DFT results

crystal, space group, theory, result
Au3Nb, "R-3m, rhombohedral", GGA-PBEsol, volume of the conventional unit cell (hexagonal axes) 208.4 Å³; number of atoms in the cell 12
Pd3Cd, P63/mmc, PET-MAD-S 1.6 (machine-learned potential), unit cell volume 127.2 Å³; number of atoms in the cell 8
BrI5MnRb2, "I4mm, tetragonal", GGA-PBEsol, unit cell volume (18 atoms) 656.5 Å³
YLu2Sc3Pd6, Immm, GGA-PBEsol, conventional cell volume 448.8 Å³; number of atoms in the cell 24